With DFT (r2SCAN), we obtain for Ca2 Si1 Zn1 (Amm2) a total spin moment of 0.00 μB/formula unit. With DFT (r2SCAN), we obtain for Y3InSb4O16 (P2) a total spin moment of 0.00 μB/formula unit. Calculations on Co2 Ni3 Pd2 (Cm) with OFR2 (remark: another spin order may be lower) yield a total spin moment of 6.34 μB/formula unit. With r²SCAN+rVV10, we obtain for Hf1 O5 Y2 (Cmcm) a total spin moment of 0.00 μB/formula unit. With DFT (r2SCAN), we obtain for Co2 Ni3 P3 Ru1 (Amm2) (remark: the magnetic order is undecided) a total spin moment of 0.00 μB/formula unit. With DFT-LDA, we obtain for MnB4 (P21/c) a total spin moment of 0.00 μB/formula unit. With SCAN, we obtain for MgAl2O4 spinel a total spin moment of 0.00 μB/formula unit. With r²SCAN+rVV10, we obtain for AlWO3(OH)3 (P63) a total spin moment of 0.00 μB/formula unit. Calculations on Sr2RuZnO6 (C2/m) with BLYP+U yield a total spin moment of 2.00 μB/formula unit. Calculations on H6 S4 Zr5 (I4/mmm) with DFT (r2SCAN) yield a total spin moment of 0.00 μB/formula unit. Calculations on F6 K2 Tc1 (P-3m1) with DFT (r2SCAN) yield a total spin moment of 0.00 μB/formula unit. With DFT (r2SCAN), we obtain for Cu5 Ir3 (P4132) a total spin moment of 0.00 μB/formula unit. Calculations on cubic BaPbO3 (Pm-3m) with DFT (r2SCAN) yield a total spin moment of 0.00 μB/formula unit. With DFT (r2SCAN), we obtain for As3 Ge4 Os3 (Im-3m) a total spin moment of 0.00 μB/formula unit. Calculations on Ge1 I2 Sr3 (C2/m) with DFT (r2SCAN) yield a total spin moment of 0.00 μB/formula unit. With TM, we obtain for Fe3 Mn1 Pb4 (R3) (remark: another spin order may be lower) a total spin moment of 10.48 μB/formula unit. With DFT (r2SCAN), we obtain for Hf1 Lu14 O48 Rh1 W8 (P2) (remark: the magnetic order is undecided) a total spin moment of 3.00 μB/formula unit. With DFT (r2SCAN), we obtain for O7 Sr1 Te2 (P2/c) a total spin moment of 0.00 μB/formula unit. With hybrid DFT (HSE06), we obtain for NaAgFe2S4 (Pc) a total spin moment of 0.00 μB/formula unit. With r²SCAN+rVV10, we obtain for Se1 Si1 Th1 (I4/mmm) a total spin moment of 0.00 μB/formula unit. With r²SCAN+U, we obtain for Bi1 Co1 Ir1 O6 (P42nm) a total spin moment of 0.00 μB/formula unit. With optB86b-vdW, we obtain for D022 VNi3 (I4/mmm) a total spin moment of 0.00 μB/formula unit. With r²SCAN+rVV10, we obtain for La6 S4 Sn1 (Cmcm) a total spin moment of 1.05 μB/formula unit. With DFT (r2SCAN), we obtain for Cd4 N7 Ti8 (P4mm) (remark: the magnetic order is undecided) a total spin moment of 0.31 μB/formula unit. With DFT (r2SCAN), we obtain for Cu2 Er2 Mg1 (P4/mbm) (remark: 4f moments left out) a total spin moment of 0.00 μB/formula unit. With r²SCAN+rVV10, we obtain for Br1 Cr1 S1 (Pmmn) a total spin moment of 3.0 μB/formula unit. With r²SCAN+rVV10, we obtain for PdTh2Te6 (C2/m) a total spin moment of 0.00 μB/formula unit. Calculations on Ca3Ti4F22 (P2) with r²SCAN+U yield a total spin moment of 0.00 μB/formula unit. With r²SCAN+rVV10, we obtain for Cu2 I1 Se16 Ti8 (R3m) a total spin moment of 0.00 μB/formula unit. Calculations on AgCuIn2Te2Se2 (C2) with r²SCAN+rVV10 yield a total spin moment of 0.00 μB/formula unit. With DFT (PBEsol), we obtain for Ca1 Co1 Ge2 Ni1 (I-4m2) (remark: other calculations of this phase find no net moment) a total spin moment of 0.73 μB/formula unit. With r²SCAN+rVV10, we obtain for Cs2Cu2TiTe4 (C222) a total spin moment of 0.00 μB/formula unit.